Simulation summary

r²SCAN + SOC gives electrons in LaY3S6 in P21/m a thermopower at 900 K for a doping level of 1e+18 cm⁻³ of -598 μV/K, a thermopower at 900 K for a doping level of 1e+19 cm⁻³ of -401 μV/K, a thermopower at 900 K for a doping level of 1e+20 cm⁻³ of -207 μV/K and a thermopower at 900 K for a doping level of 1e+21 cm⁻³ of -56 μV/K.